compound & space group & functional & result \\
\hline
Fe₅Al₄Si & #123 & r2SCAN meta-GGA & unit-cell volume (Z = 1) 120.7 Å³ \\
Mn₂SiB₂ & #127 & r2SCAN meta-GGA & unit-cell volume 88.40 Å³; number of formula units Z 2; volume per atom 8.840 Å³ \\
CuPt-ordered Ga₂AsSb & #160 & PET-MAD-S 1.6 (machine-learned potential) & unit-cell volume (hexagonal axes) 310.0 Å³; number of formula units Z 3 \\
Ag₂TiSe₃ & #44 & r2SCAN meta-GGA & unit-cell volume (12 atoms) 311.5 Å³ \\
Y3PdNiCuAl3 & P-6 & r2SCAN meta-GGA & unit-cell volume 171.1 Å³; number of atoms in the cell 9 \\
AlSbO4 & P21/c & PBE0 & unit-cell volume (12 atoms) 122.6 Å³ \\
K₃CrO₈ & #121 & AM05 & unit-cell volume 349.0 Å³; number of formula units Z 2 \\
Nb₂PdC & #166 & DFT (PBEsol) & unit-cell volume (hexagonal axes) 168.6 Å³; number of atoms in the cell 12 \\
cubic CaZrO3 & Pm-3m & DFT (PBEsol) & unit-cell volume 68.95 Å³; number of atoms in the cell 5; volume per atom 13.79 Å³ \\
MnTi₂O₆ & #12 & r2SCAN+U & unit-cell volume 397.8 Å³; number of formula units Z 4 \\
Y4CuAg2Zn & R-3m & r2SCAN meta-GGA & unit-cell volume (hexagonal axes) 547.4 Å³; number of formula units Z 3; volume per atom 22.81 Å³ \\
BaCu₂Au₃ & #191 & r2SCAN meta-GGA & unit-cell volume 120.0 Å³; number of formula units Z 1 \\
Cs₄BeBi₂ & #166 & r2SCAN meta-GGA & unit-cell volume (hexagonal axes, Z = 3) 1116 Å³ \\
CsCl-type FeAl & - & r2SCAN meta-GGA & unit-cell volume (Z = 1) 25.20 Å³ \\
MgHf₂Sn & #123 & HSE12s & unit-cell volume 83.90 Å³; number of atoms in the cell 4; volume per atom 20.97 Å³ \\
AlB2-type WB₂ & - & DFT (PBEsol) & unit-cell volume 26.04 Å³; number of atoms in the cell 3 \\
ZrW₂TaSi₄ & #6 & AM05 & unit-cell volume (8 atoms) 120.0 Å³ \\
Sc₂Zr₂Co₂In₅ & #10 & r2SCAN meta-GGA & unit-cell volume (11 atoms) 223.7 Å³ \\
HfSn₃O₈ & #115 & CHGNet 0.3.0 (machine-learned potential) & unit-cell volume 140.7 Å³; number of atoms in the cell 12; volume per atom 11.72 Å³ \\
Sc₅BiSb₃Te & #63 & PET-OMat-S (machine-learned potential) & unit-cell volume 1038 Å³; number of atoms in the cell 40 \\
double perovskite Ba₂PrTaO₆ & #12 & r2SCAN meta-GGA & unit-cell volume 320.8 Å³; number of formula units Z 2; volume per atom 16.04 Å³ \\
In₂AlSbAs₂ & #44 & DFT (PBE) & unit-cell volume 353.0 Å³; number of atoms in the cell 12 \\
RbNdTa₂O₆ & #8 & r2SCAN meta-GGA & unit-cell volume (Z = 14) 2075 Å³ \\
TiAuSi & #62 & r2SCAN meta-GGA & unit-cell volume (Z = 4) 188.8 Å³ \\
SmOI & #129 & r2SCAN+rVV10 & unit-cell volume 147.7 Å³; number of formula units Z 2 \\
Pb2ScTaO6 & P4/mmm & MACE-MPA-0 (machine-learned potential) & unit-cell volume (Z = 1) 138.5 Å³; volume per atom 13.85 Å³ \\
Cs₄PaO₂(CO₃)₃ & #15 & r2SCAN meta-GGA & unit-cell volume (Z = 4) 1459 Å³; volume per atom 19.20 Å³ \\
SrLi₂Al₃ & #191 & PET-MAD-S 1.6 (machine-learned potential) & unit-cell volume 124.6 Å³; number of atoms in the cell 6 \\
PbTiI₆ & #146 & PET-OMat-S+D3(BJ) (machine-learned potential) & unit-cell volume (hexagonal axes, 24 atoms) 929.0 Å³ \\
δ′-NbN & P63/mmc & r2SCAN meta-GGA & unit-cell volume 42.62 Å³; number of atoms in the cell 4 \\
Fe₇RhSe₁₆ & #148 & r2SCAN meta-GGA & unit-cell volume (hexagonal axes) 1168 Å³; number of formula units Z 3; volume per atom 16.22 Å³ \\
hexagonal delafossite YCuO₂ & - & r2SCAN meta-GGA & unit-cell volume 122.5 Å³; number of formula units Z 2; volume per atom 15.31 Å³ \\